Computed values

tetragonal Mo₄CuGa (space group I422) (lattice fixed to that of Ta₄CuGa) was studied in DFT (r2SCAN), where its phonon-limited in-plane resistivity ρ_ab at 300 K equals 153.1 μΩ cm, its c-axis ρ_e-ph at 300 K equals 88.92 μΩ cm, its electron-phonon coupling constant λ equals 0.730 and its average distance an electron travels between collisions at 300 K equals 1.960 nm.
MnP5O15 (space group P21/m) was studied in r²SCAN+U+rVV10, where its formation energy per atom equals -2.06 eV atom⁻¹.
Within r²SCAN+D3(BJ)+SOC, a neutral Zr vacancy (site 1 of 5) in Hf2Zr5C3N4 (space group Cm) (42-atom cell, from the pure elements) (remark: doubtful: it includes the strain energy of another functional's geometry) is found to have a defect formation enthalpy ΔH_f of 8.15 eV.
Within r²SCAN + SOC, electrons in Rb3Sb2Br9 (space group P-3m1) is found to have a thermoelectric power at 600 K and a carrier density of 1e+18 cm⁻³ of -639 uV/K, a thermoelectric power at 600 K and a carrier density of 1e+19 cm⁻³ of -441 uV/K, a thermoelectric power at 600 K and a carrier density of 1e+20 cm⁻³ of -244 uV/K and a thermoelectric power at 600 K and a carrier density of 1e+21 cm⁻³ of -61 uV/K.